Computed values

Li6PO5I [F-43m] (+3% biaxial strain in the (001) plane) was studied in MS0, where its calculated electronic band gap equals 6.00 eV.
cubic BiAuPd6 [Fm-3m, cubic] was studied in r²SCAN, where its imaginary part of the interband dielectric function at 0.5 eV equals 70, its imaginary part of the interband dielectric function at 0.75 eV equals 65, its imaginary part of the interband dielectric function at 1 eV equals 62, its imaginary part of the interband dielectric function at 1.25 eV equals 46, its imaginary part of the interband dielectric function at 1.5 eV equals 35 and its imaginary part of the interband dielectric function at 2 eV equals 20.
trigonal Zr3HfC2S2 [P3m1, trigonal] was studied in r²SCAN, where its ρλ product along the least favorable axis equals 50.5 ×10⁻¹⁶ Ω m².
monoclinic KNiGa2(PO4)3·2H2O [C2/c, monoclinic] was studied in r²SCAN+U, where its occupation n_3p per K atom equals 6.0, its centre of gravity of the occupied K 3p states with respect to the top of the valence band equals -11.43 eV, its occupation n_3d per Ni atom equals 8.2, its centre of gravity of the occupied Ni 3d states with respect to the top of the valence band equals -2.04 eV, its occupation n_4s per Ga atom equals 0.5 and its centre of gravity of the occupied Ga 4s states with respect to the top of the valence band equals -7.69 eV.
A neutral Re vacancy in a sheet of ZrReS4 (36-atom cell) was studied in PBEsol, where its calculated highest occupied to lowest unoccupied eigenvalue gap equals 0.000 eV.
orthorhombic LaBaON [Pca2_1, orthorhombic] was studied in r²SCAN, where its elastic stiffness constant C44 equals 31.6 GPa, its elastic stiffness constant C55 equals 35.0 GPa and its elastic stiffness constant C66 equals 7.7 GPa.
Within r²SCAN, Ti2Fe [I4/mmm] is found to have a net magnetic moment μ of 0.00 Bohr magnetons per atom.
Within r²SCAN+U+rVV10, rhombohedral NiPbNa2Cl6 [R3, rhombohedral] is found to have a shortest Ni–Cl distance of 2.42 angstrom, a shortest Na–Cl distance of 2.69 angstrom and a shortest Pb–Cl distance of 2.81 angstrom.